Task: estimate the r2SCAN+rVV10 result for cubic RhAsS (P2₁3).
Answer: volume of the unit cell (Z = 4) 194.2 Å³ and volume per atom 16.18 Å³

Q: What does r²SCAN give for triclinic PdBe₈Cd₁₅O₂₄ (P1)?
A: The unit cell volume is 574.6 Å³ and the number of formula units Z is 1.

Task: estimate the r²SCAN result for Y3AlTe6 (R-3).
Answer: unit cell volume (hexagonal axes) 984.1 Å³, number of formula units Z 3 and volume per atom 32.80 Å³

Q: What does GGA-PBEsol give for monoclinic Bi₂La₄AsN₂ (C2/m)?
A: The unit cell volume (Z = 2) is 539.1 Å³ and the volume per atom is 29.95 Å³.

Q: What does PBE+U give for rhombohedral EuB₂TiO₆ (R3̄)?
A: The volume of the unit cell (hexagonal axes, 30 atoms) is 348.6 Å³.

Task: estimate the r2SCAN+rVV10 result for orthorhombic CdLiNa₂Br₅ (Cmc2₁).
Answer: volume of the conventional unit cell (36 atoms) 948.2 Å³

Q: What does GGA-PBE give for cubic PdSbTe (P2₁3)?
A: The volume of the unit cell (12 atoms) is 292.4 Å³.

Task: estimate the GGA-PBEsol result for rhombohedral Sr₄P₂HBr (R3̄m).
Answer: conventional cell volume (hexagonal axes, 24 atoms) 670.6 Å³

Q: What does GGA-PBEsol give for tetragonal PbZrSr₂O₆ (I4/m)?
A: The cell volume V is 282.5 Å³, the number of formula units Z is 2 and the volume per atom is 14.12 Å³.

Task: estimate the r²SCAN result for orthorhombic TiAu₂K₂Te₄ (C222).
Answer: cell volume V (18 atoms) 562.8 Å³

Task: estimate the r²SCAN result for tetragonal FeSrSi (P4/nmm).
Answer: conventional cell volume (Z = 2) 144.5 Å³

Task: estimate the r²SCAN result for trigonal TaTi₂O₆ (P3̄1m).
Answer: volume of the unit cell (Z = 1) 95.94 Å³

Task: estimate the r²SCAN result for trigonal V₂CaO₆ (P3̄1m).
Answer: cell volume V 106.1 Å³ and number of formula units Z 1

Task: estimate the GGA-PBEsol result for Ga3NP2 (C222).
Answer: unit cell volume (24 atoms) 403.5 Å³

Task: estimate the GGA-PBEsol result for Ti4Pt4Si3Ge (P-43m).
Answer: conventional cell volume 201.3 Å³, number of formula units Z 1 and volume per atom 16.77 Å³

Q: What does PET-OMAD-S (machine-learned potential) give for rocksalt ScSb (Fm3̄m)?
A: The cell volume is 195.4 Å³ and the number of atoms in the cell is 8.

Q: What does r²SCAN give for hexagonal Al₃AuAgSr (P6₃/mmc)?
A: The unit cell volume (12 atoms) is 239.8 Å³.

Task: estimate the r²SCAN result for tetragonal PtMo₂Ti₃ (P4/mmm).
Answer: cell volume (6 atoms) 93.90 Å³

Task: estimate the r²SCAN result for monoclinic Mo₂SmSbO₉ (C2/c).
Answer: volume of the unit cell (Z = 8) 1681 Å³

Task: estimate the AM05 result for pyrite-type PbO₂ (Pa3̄).
Answer: cell volume (12 atoms) 156.0 Å³

Task: estimate the r²SCAN result for Ca2BN2Cl (R-3m).
Answer: volume of the conventional unit cell (hexagonal axes, Z = 3) 317.4 Å³ and volume per atom 17.63 Å³

Task: estimate the GGA-PBE result for cubic MoNb (Pm3̄m).
Answer: unit cell volume (2 atoms) 33.61 Å³

Task: estimate the PET-OMat-S (machine-learned potential) result for orthorhombic Cu₂AgRh (Pmm2).
Answer: cell volume 56.42 Å³, number of formula units Z 1 and volume per atom 14.11 Å³

Task: estimate the r2SCAN+SOC result for orthorhombic Ta₃WC₄ (Amm2).
Answer: conventional cell volume (Z = 2) 217.9 Å³ and volume per atom 13.62 Å³

Q: What does SevenNet-l3i5 (machine-learned potential) give for orthorhombic Ti₂SrBaO₆ (Amm2)?
A: The unit cell volume (20 atoms) is 258.5 Å³ and the volume per atom is 12.93 Å³.

Task: estimate the GGA-PBE result for NiAs-type CrTe (P63/mmc).
Answer: unit cell volume (Z = 2) 91.90 Å³

Q: What does HSE06+D3(BJ) give for rhombohedral TiTe₂ (R3m)?
A: The unit cell volume (hexagonal axes) is 227.1 Å³, the number of atoms in the cell is 9 and the volume per atom is 25.23 Å³.

Q: What does r2SCANh give for orthorhombic GeSO₄ (Pnma)?
A: The cell volume (24 atoms) is 333.8 Å³.

Task: estimate the HSE06+D3 result for Lu2SeS2 (Immm).
Answer: volume of the conventional unit cell 247.4 Å³ and number of formula units Z 2

Q: What does SevenNet-l3i5 (machine-learned potential) give for triclinic Sb₄Ta₂O₁₁ (P1̄)?
A: The unit cell volume is 515.9 Å³ and the number of atoms in the cell is 34.

Q: What does SevenNet-0 (machine-learned potential) give for tetragonal TaTiAlO₆ (P4₂nm)?
A: The unit cell volume (Z = 2) is 190.6 Å³.

Task: estimate the r2SCAN+U result for monoclinic UIn₂BaBr₈ (P2/m).
Answer: unit cell volume 492.2 Å³, number of atoms in the cell 12 and volume per atom 41.02 Å³